Simulation summary

Ga<sub>2</sub>IrO<sub>6</sub> [C2, monoclinic] was studied in r2SCAN meta-GGA, where its theoretical density equals 7.74 g/cc, its E<sub>hull</sub> (compound itself excluded from the hull) equals 99 meV per atom and its cohesive energy E<sub>c</sub> equals 4.70 eV atom⁻¹.

Within r²SCAN+U, AgMo<sub>3</sub>O<sub>6</sub>(PO<sub>4</sub>)<sub>2</sub> [P2<sub>1</sub>/m, monoclinic] is found to have an avg. on-site spring constant k of Ag of 33 N/m, an avg. on-site spring constant k of Mo of 737 N/m, an avg. on-site spring constant k of P of 979 N/m and an avg. on-site spring constant k of O of 320 N/m.

Zr3Ni3Sb4 [I-43d] was studied in r2SCAN meta-GGA, where its mean Bader effective charge Q<sub>B</sub> of Zr equals 1.60 e, its mean Bader effective charge Q<sub>B</sub> of Ni equals -0.80 e and its mean Bader effective charge Q<sub>B</sub> of Sb equals -0.60 e.

C<sub>7</sub>H<sub>5</sub>ClN<sub>2</sub>O [P2<sub>1</sub>/c, monoclinic] was studied in r²SCAN+rVV10 shifted to the HSE06 gap, where its refractive index in the long-wavelength limit equals 1.85, its ε<sub>inf</sub> equals 3.42, its n at 589 nm equals 1.91, its long-wavelength Δn equals 0.495, its refractive-index anisotropy at 589 nm equals 0.567 and its Abbe number V<sub>d</sub> equals 20.

Within r2SCAN meta-GGA, ZrPt<sub>8</sub> [I4/mmm, tetragonal] (temperature: 300) (remark: without scattering by electrons; metallic, and in good metals electrons carry most of the heat; the lattice part leaves out scattering by electrons, so may be too high) is found to have a κ<sub>L</sub> along the highest-κ direction at 300 K (r2SCAN, BTE) of 6.13 W/mK, a r2SCAN-BTE orientationally averaged lattice thermal conductivity at 300 K in the isotopically pure limit of 5.32 W/mK, a r2SCAN phonon thermal conductivity in the a direction at 300 K from Boltzmann transport theory of 4.88 W/mK, a b-axis κ<sub>l</sub> at T = 300 K obtained by solving the BTE with the r²SCAN functional of 4.88 W/mK and a κ<sub>ph</sub> ∥ c (300 K, BTE, r2SCAN) of 6.13 W/mK.

SbAsTeSe<sub>2</sub> [R3m, rhombohedral] was studied in r²SCAN+rVV10, where its band gap pressure coefficient equals -149 meV/GPa, its calculated bandgap volume deformation potential α<sub>V</sub> equals 4.86 eV, its calculated change in the smallest direct energy gap per unit volumetric strain equals 4.86 eV and its K equals 32.5 GPa.

Within r²SCAN+SOC, a (11-20)-oriented surface of BaSrPtZn [R3m, rhombohedral] (6.7 Å film) is found to have a near-Fermi-level density of states (DOS, window half-width ≈ 0.2 eV) of 0.629 states/eV per atom.

MgNi<sub>2</sub>Ga [P4/mmm, tetragonal] was studied in SevenNet-l3i5 (machine-learned potential) (remark: without LO-TO splitting), where its highest Γ-point phonon frequency equals 270 cm-1.

NdRh3B [Pm-3m, cubic] was studied in r2SCAN meta-GGA, where its mean Bader effective charge Q<sub>B</sub> of Nd equals 1.58 e, its mean Bader effective charge Q<sub>B</sub> of Rh equals -0.49 e and its mean Bader effective charge Q<sub>B</sub> of B equals -0.11 e.

Within r²SCAN+rVV10, a vertical InOBr/WSeTe heterostructure of monolayers is found to have an adhesion energy of 12.7 meV/Å^2, a d<sub>int</sub> of 3.70 Å and an interface dipole potential step of 0.0628 eV.

Mg11In9Ga4 [Cmmm] was studied in r2SCAN meta-GGA, where its occupation n_4p per Ga atom equals 2.7 and its occupied Ga 4p band center relative to the Fermi level equals -3.04 eV.

LiYCoF6 [P42nm] was studied in r²SCAN+U, where its calculated minimum direct band gap equals 4.09 eV.

Within r²SCAN+rVV10, Ba<sub>2</sub>Ag<sub>2</sub>NpS<sub>5</sub> [C2/m, monoclinic] (at 300 K) is found to have a phononic part of the thermal conductivity of 1.6 W/mK, an isotopically pure lattice thermal conductivity of 1.6 W/mK, a lattice thermal conductivity at a crystallite size of 100 nm of 1.1 W/mK, a lattice thermal diffusivity (D<sub>lat</sub>) of 1.0 mm²/s, a volumetric heat capacity at constant volume of 1.56 MJ/(m³ K) and a heat-capacity-weighted relative anharmonic linewidth (% of phonon frequency) of 3.4.

Ni3Ge2 [Pmmn] was studied in r2SCAN meta-GGA, where its atomic volume equals 12.4 Å³ per atom.

Within r2SCAN meta-GGA, Hf<sub>2</sub>WSi<sub>2</sub> [P4/mbm, tetragonal] is found to have a compression modulus of 191 GPa.

C<sub>16</sub>H<sub>12</sub>N<sub>6</sub>O<sub>6</sub> [P2<sub>1</sub>/c, monoclinic] was studied in r²SCAN+rVV10, where its m<sub>e</sub>* equals 4.80 m₀.

Within HSE06 hybrid DFT, RbInSiO4 [P31c] is found to have a calculated minimum direct band gap of 4.66 eV and a calculated band gap in the presence of spin-orbit coupling of 4.66 eV.

Within vdW-DF2, the (11-20) surface of Ir7Rh2 [P-31m] (7.0 Å film) (remark: doubtful: it includes the strain energy of another functional's geometry) is found to have an E<sub>surf</sub> of 2.17 J m⁻².

Within r2SCAN meta-GGA, Y<sub>3</sub>HfZr<sub>2</sub>N<sub>6</sub> [C2/m, monoclinic] is found to have a ħω_p of 5.94 eV, a Fermi-surface rms average of v<sub>F</sub> of 8.82 ×10⁵ m/s, a figure of merit ρ<sub>0λ</sub> of 12.7 ×10⁻¹⁶ Ω m², a minimum unscreened plasma frequency of 5.77 eV, a maximum Drude plasma frequency of 6.26 eV and a ρλ along the most favorable axis of 11.7 ×10⁻¹⁶ Ω m².

La<sub>2</sub>TaNb<sub>3</sub>Ir<sub>4</sub> [C222, orthorhombic] was studied in r2SCAN meta-GGA, where its lowest optical-branch frequency at the BZ center (negative for an imaginary mode) equals 77.08 cm-1.

Within r²SCAN+rVV10, K<sub>4</sub>AgBr<sub>6</sub> [P4/mnc, tetragonal] is found to have an occupation n_3p per K atom of 6.0, an occupied K 3p band center relative to the valence band maximum of -12.43 eV, an occupation n_4d per Ag atom of 9.7, an occupied Ag 4d band center relative to the valence band maximum of -3.18 eV, an occupation n_4p per Br atom of 5.6 and an occupied Br 4p band center relative to the valence band maximum of -1.63 eV.

The (100) surface of C6H8CdI2N4 [C2/c] (ending in H over C, from the bulk band edges) was studied in r²SCAN+rVV10, where its valence band maximum below the vacuum level equals 4.87 eV.

Within r2SCAN meta-GGA, La<sub>2</sub>CoNi<sub>3</sub>Ge<sub>4</sub> [P-4m2, tetragonal] (remark: metallic, and in good metals electrons carry most of the heat) is found to have a Pugh's ductility index (B/G) of 1.94, a longitudinal sound velocity of 5.01 km s⁻¹, a shear wave velocity of 2.77 km s⁻¹, a mean sound speed of 3.08 km s⁻¹, a Debye temperature of 356 K and a glass limit of κ<sub>lat</sub> of 0.88 W/mK.

BaB2C2 [I4/mcm] was studied in r²SCAN+SOC, where its bandgap (r2SCAN, SOC included) equals 0.13 eV.

Within GGA-PBEsol, the (11-20) surface of Ag6Cu [R-3m] (4.3 Å film) is found to have an electron work function of 4.49 eV.

C<sub>13</sub>H<sub>18</sub>ClNO [P-1, triclinic] was studied in r²SCAN+rVV10 shifted to the HSE06 gap, where its photon energy at which the direct absorption coefficient reaches 1 μm⁻¹ equals 4.70 eV, its calculated absorption onset energy minus bandgap equals 0.01 eV, its photon energy at which the direct absorption coefficient reaches 10 μm⁻¹ equals 4.77 eV, its direct absorption coefficient at 589 nm equals 0.00 per μm and its maximum theoretical PV efficiency for a 0.5-micrometer-thick absorber (direct absorption only) equals 0.0 %.

The (10-10) surface of BaMg2 [P63/mmc] (ending in Ba2Mg over 2 Mg) was studied in r2SCAN meta-GGA, where its directionally averaged tensile surface stress equals 0.4 N/m.

Within r2SCAN meta-GGA, YAuSn [P6<sub>3</sub>mc, hexagonal] is found to have an average interband contribution to Im(ε) in the 800–2500 nm range of 12.

A (102)-oriented surface of chalcopyrite CuBSe<sub>2</sub> was studied in RPBE (remark: on (102), nearest to B and Se), where its RPBE activation energy for H<sub>2</sub> dissociation from the gas phase equals 0.91 eV and its E<sub>TS</sub> for H<sub>2</sub> dissociation in RPBE equals 0.91 eV.

A chlorine dopant on an oxygen site (ClO) in ZnPt<sub>3</sub>O<sub>6</sub> [Cmmm, orthorhombic] (site 4j at 0 0.15 0.5, in equilibrium with the phases into which the crystal would decompose) was studied in r²SCAN with HSE06 band edges (remark: further charges may be stable), where its E<sub>form</sub> (E<sub>F</sub> at midgap) equals 2.95 eV.

Within r²SCAN+rVV10, Y<sub>2</sub>H<sub>2</sub>Br<sub>3</sub>Cl [P3m1, trigonal] is found to have a density-of-states mass of conduction electrons of 4.7 m₀, a N<sub>C</sub> (300 K) of 2.6e+20 per cm³, an energy difference between the first and second conduction bands of 0.03 eV, a hole effective mass of 1.7 m₀, a hole density-of-states effective mass of 2.3 m₀ and an effective DOS N<sub>v</sub> (T = 300 K) of 8.6e+19 per cm³.

Within DD-RSH-CAM, Si on Al's site in InAlTe3 [Cc] is found to have a (+1/0) donor level above the valence band of 1.31 eV, a (+1/0) donor level below the conduction band of 0.52 eV, a (0/−1) acceptor level above the valence band of 1.35 eV and a (0/−1) acceptor level below the conduction band of 0.48 eV.